CsKCd2Sb2 (P-3m1, no. 164) was studied in r2SCAN+rVV10 shifted to the HSE06 gap, where its calculated onset above band gap equals 0.01 eV, its onset of direct absorption at 10 per μm equals 1.15 eV, its direct absorption at 589 nm equals 11 per μm and its efficiency of an ideal solar cell 0.5 μm thick by direct absorption equals 25.5 %.

MgHg2CdTe4 (I-42m) was studied in r2SCAN+rVV10, where its hole mass (in the ab plane) equals 0.59 m_e and its hole mass (along c) equals 0.61 m_e.

Within r²SCAN, Ta4Zn3 (P6/mmm, no. 191) is found to have a shear modulus of 121 GPa, a Young's modulus of 298 GPa, a Poisson ratio of 0.24, a density of 13.7 g/cm³, a hydrostatic bulk modulus of 188 GPa and a universal anisotropy index of 0.18.

the In6WO12(0001)/GaS(0001) heterojunction was studied in r2SCAN+rVV10 with HSE06 band edges, where its valence offset (film less substrate) equals -1.46 eV and its conduction offset (film less substrate) equals -0.02 eV.

ordered InSb0.5As0.5 (I-42d, no. 122) was studied in r2SCAN+rVV10, where its elastic constant (C11) equals 74.1 GPa, its elastic constant (C12) equals 41.2 GPa, its elastic constant (C13) equals 41.4 GPa, its elastic constant (C33) equals 73.5 GPa, its elastic constant (C44) equals 33.7 GPa and its elastic constant (C66) equals 33.2 GPa.

A neutral aluminum vacancy in Ga6Al2As7Sb (Pmm2, no. 25) (simulation box of 32 atoms) was studied in GGA-PBEsol (remark: doubtful: the moment doesn't fit the electron count, so bands are partly filled on this k-mesh), where its net spin moment of the cell equals 1.218 μB and its largest spin moment on one atom equals 0.114 μB.

Vanadium replacing germanium in Ca2Ge7O16 (P-4b2, no. 117) (on the 4g position, fractional coordinates 0.37, 0.87, 0) was studied in r2SCAN with HSE06 band edges, where its emission width at 300 K (electron capture at charge +1) equals 0.66 eV.

Within r²SCAN, Nb6Si (Cmcm, no. 63) is found to have a density of 7.90 g/cm³, an energy above competing phases of 66 meV/atom, a cohesive energy of 6.39 eV/atom and a states at Fermi level of 0.81 per eV per atom.

Within r2SCAN+U+rVV10, ZrVCl6 (P-31c) (remark: the magnetic order is undecided) is found to have a largest atomic moment of 2.45 μB, a magnetisation of 0.00 T and a lead of parallel spins over the best other order of 0.0 meV per magnetic atom.

Within r2SCAN with HSE06's shift, amorphous Zn71Mg29 oxide (remark: a learned potential made the glass) is found to have a refractive index at 633 nm of 1.958.

HfTiAs (P-62m, no. 189) was studied in PET-OMAD-S (machine-learned potential), where its bulk modulus equals 125 GPa.

Within r²SCAN, In5P2As2Sb (Imm2, no. 44) is found to have an energy of formation of -0.32 eV/atom.